Simulation summary

## ordered Mg0.2Hg0.8Se in I-4m2, tetragonal
r²SCAN+rVV10 results
bulk elastic modulus: 50 GPa

## Ru9Zn7Sb8 in Fm-3m, cubic
r2SCAN meta-GGA results
g(EF): 0.38 per eV per atom

## Y3Zr3RuBi2 in P-62m
r²SCAN+rVV10 results
occupation n_6s per Bi atom: 1.6
band center ε_6s − EF of occupied Bi states: -11.51 eV
occupation n_6p per Bi atom: 3.8
band center ε_6p − EF of occupied Bi states: -3.15 eV

## Ti4VPd3 in P4/mmm
r2SCAN meta-GGA results
Ti–V nearest-neighbor distance: 2.65 Å
Ti–Pd nearest-neighbor distance: 2.72 Å